Calculated properties

| formula | symmetry | method | remark | result |
|---|---|---|---|---|
| Sc4Gd | I4/mmm, No. 139 | HISS | doubtful | unit-cell volume 273.7 Å³; number of formula units Z 2 |
| Ni | I4/mmm | AM05 | - | unit-cell volume 20.83 Å³; number of atoms in the cell 2 |
| Al6N5P | P3m1, No. 156 | PET-MAD-S 1.6 (machine-learned potential) | - | unit-cell volume 140.1 Å³; number of formula units Z 1 |
| CuTi | R-3m, No. 166 | EAM (force field) | doubtful: it relaxed to a cell whose proportions differ from the given one's by over 8% | unit-cell volume (hexagonal axes, 6 atoms) 90.16 Å³ |
| TaSmNd2N4 | C2/c, No. 15 | DFT (PBEsol) | - | unit-cell volume (Z = 4) 457.6 Å³; volume per atom 14.30 Å³ |
| YTe | P63/mmc | revPBE | - | unit-cell volume 120.3 Å³; number of atoms in the cell 4 |
| Cd2SeI2 | Cmc21 | r2SCAN+D4 | - | unit-cell volume (20 atoms) 726.0 Å³ |
| InAlPSb | Pmm2 | MACE-MPA-0 (machine-learned potential) | - | unit-cell volume 110.5 Å³; number of formula units Z 1 |
| W2TiTa3C3 | P3m1, No. 156 | PET-OMat-S (machine-learned potential) | - | unit-cell volume 120.3 Å³; number of formula units Z 1 |
| PdIn | Pm-3m | MS2 | - | unit-cell volume 34.28 Å³; number of formula units Z 1; volume per atom 17.14 Å³ |
| YNi2In | P63/mmc | MACE-MPA-0 (machine-learned potential) | - | unit-cell volume 146.4 Å³; number of formula units Z 2 |
| rutile-type ZrO2 | - | r2SCAN+rVV10 | - | unit-cell volume 76.74 Å³; number of atoms in the cell 6 |